formula & space group & system & method & remark & result \\
\hline
C17H11NdO11 & P-1 & - & DFT-HSE06 & 4f levels left out & theoretical band-gap energy 4.04 eV \\
Ag1 S1 Se1 Y1 & P3m1 & +1% biaxial strain in the (0001) plane, other dimensions held & r2SCANh & - & theoretical lowest direct bandgap 2.752 eV \\
Mo2RuSi & Immm & - & DFT-r2SCAN & - & minimum ruthenium–silicon bond distance d_min 2.59 Å; nearest-neighbour Mo–Mo distance 2.60 Å \\
La4Al2O9 & P21/c & Co on Al's site, site 4e at 0.15 0.19 0.62 & r2SCAN with HSE06 band edges & - & (2+/+) thermodynamic transition level below the conduction band edge 5.18 eV; (+/0) thermodynamic transition level above the valence band edge 1.84 eV; donor ionization energy (+/0) 3.87 eV; acceptor ionization energy (0/−) 3.15 eV; (0/−) thermodynamic transition level below the conduction band edge 2.56 eV \\
Pt3Cu4Au2 intermetallic & C2/m & - & DFT-r2SCAN & - & formation energy from the elements -0.10 eV per atom \\
Sc2Ti2Ge2C & I4/mmm & - & DFT-r2SCAN & - & mean atomic volume 17.0 Å^3/atom \\
sulvanite-type copper vanadium telluride & - & hydrogen interstitial defect, in the growth that favours it most & r2SCAN+rVV10 with HSE06 band edges & - & ΔEf(q = +1) with the Fermi energy at the VBM 1.30 eV; ΔEf(q = 0) with the Fermi energy at the VBM 1.85 eV; ΔEf(q = -1) with the Fermi energy at the VBM 2.46 eV \\
C2/c Y2GeO5(10-1) on P42/mnm SnO2(110) & - & - & r2SCAN+rVV10 with HSE06 band edges & - & valence band offset (Y2GeO5 relative to SnO2) -0.323 eV; conduction band offset (Y2GeO5 relative to SnO2) 2.69 eV \\
Ba2PtAu3 intermetallic & Pmm2 & - & DFT-r2SCAN & - & density of states at the Fermi level with spin-orbit coupling 0.34 per eV per atom \\
lanthanum hexaboride (LaB6) & P4/mmm & on the lattice of PuB6 & DFT-HSE06 & - & density of states within about 0.4 eV of the Fermi energy 0.110 states/eV per atom \\
Sr5Ag intermetallic & C2/m & - & DFT-r2SCAN & - & energy of cohesion 2.01 eV per atom; density 3.19 g/cm³ \\
Sc2NiB6 (scandium nickel boride) & Pbam & - & DFT-r2SCAN & - & 400–700 nm absorption cross section per volume of a sphere in water in the small-particle limit 15 μm²/μm³; 700–1350 nm absorption cross section per volume of a sphere in water in the small-particle limit 7.5 μm²/μm³ \\
fayalite (iron orthosilicate) & - & at 600 K & r2SCAN+U & - & third-order anharmonic force in classically sampled thermal configurations as a percent of the harmonic force 20; percent 4-phonon contribution to τ⁻¹ of heat-carrying phonons 18; percentage contribution of tunneling to thermal conductivity 33 \\
Ag1 Ba1 Se2 Te1 Y1 & Cmcm & holes in the valence band & HSE06 with spin–orbit coupling & - & Seebeck coefficient at 900 K and a carrier concentration of 1e+18 cm⁻³ 592 μV/K; Seebeck coefficient at 900 K and a carrier concentration of 1e+19 cm⁻³ 395 μV/K; Seebeck coefficient at 900 K and a carrier concentration of 1e+20 cm⁻³ 209 μV/K; Seebeck coefficient at 900 K and a carrier concentration of 1e+21 cm⁻³ 71 μV/K \\
Ba2PdCu intermetallic & R3m & - & r2SCAN+rVV10 & - & rigidity modulus 6.7 GPa; Young's modulus (Y) 18.1 GPa; ν 0.35; density 5.11 g/cm³; K 18.1 GPa; universal anisotropy index A^U 6.4 \\
Cr1 Mg1 N1 O1 & P4/mmm & - & DFT-r2SCAN & - & zz component of the N electric-field-gradient tensor in its principal axis system 3.15 ×10²¹ V/m²; asymmetry parameter of the electric field gradient at N 0.00; magnitude of the N quadrupole coupling constant 1.56 MHz; N NQR frequency ν_NQR (highest line) 1.17 MHz \\
Ag2 Mg1 O4 Si1 & C2/m & - & DFT-r2SCAN & without LO-TO splitting & highest Γ-point phonon frequency 736 cm-1 \\
Sc1.25Lu0.75O3 & Ia-3 & random-alloy phase & DFT-HSE06 & - & theoretical band-gap energy 5.82 eV \\
Sr2Pd3Ga4Si (strontium palladium gallium silicide) & P-4m2 & - & DFT-r2SCAN & - & average Bader charge of Sr 1.40 e; average Bader charge of Pd -0.95 e; average Bader charge of Ga 0.13 e; average Bader charge of Si -0.44 e \\
ScInIrO6 (scandium indium iridium oxide) & P-31c & at 600 K & DFT-r2SCAN & - & third-order anharmonic force in classically sampled thermal configurations as a percent of the harmonic force 21; percent 4-phonon contribution to τ⁻¹ of heat-carrying phonons 9; percentage contribution of tunneling to thermal conductivity 10 \\
TlInI2 (thallium indium iodide) & Amm2 & - & r2SCAN+rVV10 shifted to the HSE06 gap & - & theoretical E_onset − Eg 0.05 eV; photon energy at which the direct absorption coefficient reaches 10 μm⁻¹ 2.61 eV; direct absorption coefficient at 589 nm 1.7 per μm; photovoltaic efficiency limit of a 0.5 μm film from direct optical transitions 21.3 % \\
Cu1 K5 O2 Te1 & P4/mmm & - & OFR2 & - & theoretical band-gap energy 1.23 eV \\
MgHfN2 (magnesium hafnium nitride) & I41/amd & +3.6% uniaxial strain along [100] & DFT-HSE06 & - & theoretical band-gap energy 1.72 eV \\
CoNi9Pt2 intermetallic & P4/mmm & - & DFT-r2SCAN & - & d ln M/d ln V 0.59; K 223 GPa \\
La3AsPSe & C2/c & - & DFT-r2SCAN & - & mean atomic volume 28.7 Å^3/atom \\
vanadium(III) oxybromide (VOBr) & Pmmn & at 600 K & r2SCAN+U+rVV10 & - & lattice thermal conductivity (kL) 4.5 W/(m K); lattice thermal conductivity κl in the absence of isotopic disorder 4.5 W/(m K); lattice thermal conductivity including grain-boundary scattering (100 nm grains) 3.6 W/(m K); phonon thermal diffusivity 2.1 mm²/s; isochoric heat capacity per unit volume 2.19 MJ/(m³ K); anharmonic phonon linewidth as a percentage of phonon frequency (weighted by heat capacity) 3.7 \\
ZnC4N2H4I2 & P21/m & - & r2SCAN and r2SCAN+rVV10 & - & highest polar LO phonon frequency 3184 cm-1 \\
Ti3NbW2C6 (titanium niobium tungsten carbide) & C2/m & - & DFT-r2SCAN & - & α²F-weighted log-average phonon energy from r2SCAN 24.1 meV; λL (clean limit, r2SCAN) 52 nm; ξ0 (clean limit, r2SCAN) 34 nm; relative spread of the superconducting gap Δk across the Fermi surface in r2SCAN 31 %; λ⟨ω²⟩ (r2SCAN) 1390 meV²; depairing current density Jd of the defect-free crystal 111 MA/cm² \\
As3 Ga1 In1 Pt1 Sr2 & P3m1 & - & DFT-r2SCAN & - & mean atomic volume 25.7 Å^3/atom \\
Mn4CuGaC2 (manganese copper gallium carbide) & P-6m2 & - & DFT-r2SCAN & - & minimum manganese–carbon bond distance d_min 1.98 Å; minimum manganese–copper bond distance d_min 2.62 Å; minimum manganese–gallium bond distance d_min 2.65 Å \\
Co2 Li2 Na1 Sc4 W5 & P4/mmm & - & DFT-r2SCAN & - & surface energy weighted by Wulff facet area fractions 0.69 J m-2; proportion of the equilibrium particle surface occupied by the dominant facet type 74 %; Wulff shape flatness 5.21; elongation of the Wulff shape 1; particle sphericity from the Wulff construction 0.60; E_form (5 nm NP) 0.157 eV per atom \\
Ba3ZnO4 & P21/m & - & DFT-r2SCAN & - & mean atomic volume 18.7 Å^3/atom \\